[MACE-MPA-0 (machine-learned potential)] trigonal MgLuPt2Al2 (P-3m1, no. 164): frequency of the lowest Γ-point optical mode (negative values denote imaginary frequencies) = 66.85 cm^-1
[r²SCAN] rhombohedral HfNbC2 (R-3m, no. 166): density = 10.38 g/cm³, formation energy ΔEcp relative to the most competing phases = -6 meV atom⁻¹, atomisation energy per atom = 7.89 eV atom⁻¹, DOS at EF = 0.31 per eV per atom
[r²SCAN] monoclinic AlSi3N5 (P2_1/m, no. 11): volume per atom = 11 Å³ per atom
[r2SCAN+rVV10] CdZrBr6 (P-31c): electron density-of-states effective mass = 6.9 m0, effective density of states in the conduction band at 300 K = 4.5e+20 cm^-3, ΔE to next CB = 0.00 eV, mh = 3.4 m0, hole DOS effective mass = 12 m0, NV (300 K) = 1e+21 cm^-3
[r²SCAN] rhombohedral Y3Ag3SnS8 (R-3m, no. 166): modulus of elasticity in shear = 18.8 GPa, Young's modulus = 51.1 GPa, Poisson ratio (ν) = 0.36, density = 4.73 g/cm³, bulk modulus B = 59.3 GPa, elastic anisotropy (universal index) = 2.9
[r²SCAN] rhombohedral MoRe3Si4 (R3, no. 146): E_f = -0.3 eV atom⁻¹
[r2SCAN+rVV10] triclinic C15H17NO2 (P-1, no. 2): distance between the nearest hydrogen and oxygen atoms = 0.99 Å, distance between the nearest carbon and hydrogen atoms = 1.08 Å, distance between the nearest carbon and oxygen atoms = 1.27 Å, distance between the nearest carbon and nitrogen atoms = 1.35 Å, dNN(C–C) = 1.37 Å
[r2SCAN with HSE06 band edges] tetragonal BaLa2PtO5 (P4/mbm, no. 127), hydrogen interstitial defect: full width at half maximum of the emission band at 300 K for hole capture at charge -1 = 0.64 eV
[r2SCAN with HSE06's shift] amorphous Zr93Al7 oxide (remark: a learned potential made the glass): computed optical band gap (Tauc) = 5.047 eV, RI at 633 nm = 2.179
[r2SCAN+rVV10 shifted to the HSE06 gap] triclinic C12H13N3O3 (P-1, no. 2): computed absorption onset energy minus bandgap = 0.05 eV, E_onset (direct absorption, α = 10/μm) = 2.36 eV, 589 nm absorption coefficient due to k-conserving transitions = 0.00 per μm, ideal PCE at 0.5 μm absorber thickness (direct transitions only) = 11.6 %
[r²SCAN] Mn2Fe4Ga2C (P4/mmm): plasma frequency ωp = 4.07 eV, √⟨v_F²⟩ = 3.91 ×10⁵ m/s, product of electrical resistivity ρ and carrier mean free path λ = 13.4 ×10⁻¹⁶ Ω m², min. plasma freq. = 3.76 eV, ωp,max = 4.22 eV, resistivity × MFP along the best axis = 13.2 ×10⁻¹⁶ Ω m²
[r²SCAN] LiCrS2 (P-3m1), at 600 K: median mean free path of heat-carrying phonons = 8.8 nm, median group velocity vg of the heat carriers = 3.6 km s⁻¹, median relaxation time τ of the heat carriers = 2.6 ps
[r²SCAN] hexagonal MnFeGe (P-62m, no. 189), neutral vacant germanium site (next to 6 Fe and 3 Mn), 27-atom cell, from the pure elements (remark: doubtful: it includes the strain energy of another functional's geometry): defect formation enthalpy ΔHf = 1.1 eV
[r²SCAN] orthorhombic SrCd2In (Amm2, no. 38): density = 6.56 g/cm³, formation energy ΔEcp relative to the most competing phases = 20 meV atom⁻¹, atomisation energy per atom = 1.98 eV atom⁻¹, DOS at EF = 0.39 per eV per atom
[GGA-PBEsol] orthorhombic Y3Ru4Si12 (Cmce, no. 64): energy of the highest-frequency phonon mode = 59 meV
[r2SCAN+rVV10] monolayer MoSi2N4 stacked on monolayer SnS2: interface binding energy = 16.1 meV Å⁻², interlayer distance = 3.36 Å, interface dipole potential step = -0.0881 eV